{"formula": "tetragonal As2OSr4", "sg": "I4/mmm", "case": "element: Sr", "xc": "PBEsol, harmonic", "lowest optical phonon frequency at Γ (PBEsol, negative if imaginary) [cm-1]": 29, "PBEsol wavenumber of the highest mode at q = 0 with no LO-TO correction [cm-1]": 353, "PBEsol frequency of the softest cell-doubling mode (negative values denote imaginary modes) [cm-1]": -28, "largest imaginary phonon frequency from PBEsol (shown as negative, 0 if none) [cm-1]": -28, "maximum phonon frequency (PBEsol) [cm-1]": 447}
{"formula": "monoclinic HfSeTe2", "sg": "P2_1/m", "xc": "r2SCAN+rVV10", "width of the photon-energy range with indefinite permittivity [eV]": 0.04, "CIELAB chroma": 6, "L* colour parameter": 72, "a*": -3, "b* (yellowness/blueness)": 5, "minimum plasma energy over polarizations [eV]": 0.63}